At the DFT-r2SCAN level, Ti2Nb10InSn3 in Pmmm shows a Ti 3d PDOS at E_F (states/eV/Ti atom) of 1.54, a Nb 4d PDOS at E_F (states/eV/Nb atom) of 1.45, an In 5s PDOS at E_F (states/eV/In atom) of 0.050, an In 5p PDOS at E_F (states/eV/In atom) of 0.40, a Sn 5s PDOS at E_F (states/eV/Sn atom) of 0.037 and a Sn 5p PDOS at E_F (states/eV/Sn atom) of 0.33.
At the DFT-r2SCAN level, Pd5HgP in P4/mmm shows a Pd 4d PDOS at E_F (states/eV/Pd atom) of 0.25, a Hg 5d PDOS at E_F (states/eV/Hg atom) of 0.049 and a P 3p PDOS at E_F (states/eV/P atom) of 0.45.
According to DFT-r2SCAN, Hf3Ru2Zn in P4/mmm has a Hf 5d PDOS at E_F (states/eV/Hf atom) of 0.15, a Ru 4d PDOS at E_F (states/eV/Ru atom) of 0.085 and a Zn 3d PDOS at E_F (states/eV/Zn atom) of 0.004.
At the DFT-r2SCAN level, Sc6CO2N3 in C2/m shows a Sc 3d PDOS at E_F (states/eV/Sc atom) of 0.24, a C 2p PDOS at E_F (states/eV/C atom) of 0.056, an O 2p PDOS at E_F (states/eV/O atom) of 0.025 and a N 2p PDOS at E_F (states/eV/N atom) of 0.032.
According to DFT-r2SCAN, MgGaSn in I4mm has a Ga 4s PDOS at E_F (states/eV/Ga atom) of 0.10, a Ga 4p PDOS at E_F (states/eV/Ga atom) of 0.41, a Sn 5s PDOS at E_F (states/eV/Sn atom) of 0.088 and a Sn 5p PDOS at E_F (states/eV/Sn atom) of 0.42.
According to DFT-r2SCAN, Sr2PdCuAl4 in Amm2 has a Sr 4d PDOS at E_F (states/eV/Sr atom) of 0.51, a Pd 4d PDOS at E_F (states/eV/Pd atom) of 0.15, a Cu 3d PDOS at E_F (states/eV/Cu atom) of 0.083 and an Al 3p PDOS at E_F (states/eV/Al atom) of 0.44.
According to DFT-r2SCAN, HfTa4Mo5 in P4/mmm has a Hf 5d PDOS at E_F (states/eV/Hf atom) of 0.81, a Ta 5d PDOS at E_F (states/eV/Ta atom) of 0.48 and a Mo 4d PDOS at E_F (states/eV/Mo atom) of 0.94.
At the DFT-r2SCAN level, MgIrCu in Imma shows an Ir 5d PDOS at E_F (states/eV/Ir atom) of 0.74 and a Cu 3d PDOS at E_F (states/eV/Cu atom) of 0.18.
According to DFT-r2SCAN, Zr2WNi in P4/mmm has a Zr 4d PDOS at E_F (states/eV/Zr atom) of 0.62, a W 5d PDOS at E_F (states/eV/W atom) of 0.95 and a Ni 3d PDOS at E_F (states/eV/Ni atom) of 0.49.
According to DFT-r2SCAN, KOs2O6 in Fd-3m has an Os 5d PDOS at E_F (states/eV/Os atom) of 0.57 and an O 2p PDOS at E_F (states/eV/O atom) of 0.18.
At the DFT-r2SCAN level, La6RhAu3 in P2_1/c shows a La 5d PDOS at E_F (states/eV/La atom) of 1.13, a La 4f PDOS at E_F (states/eV/La atom) of 0.11, a Rh 4d PDOS at E_F (states/eV/Rh atom) of 0.14 and an Au 5d PDOS at E_F (states/eV/Au atom) of 0.062.
At the DFT-r2SCAN level, HfPdIn in P-62m shows a Hf 5d PDOS at E_F (states/eV/Hf atom) of 0.71, a Pd 4d PDOS at E_F (states/eV/Pd atom) of 0.17, an In 5s PDOS at E_F (states/eV/In atom) of 0.020 and an In 5p PDOS at E_F (states/eV/In atom) of 0.13.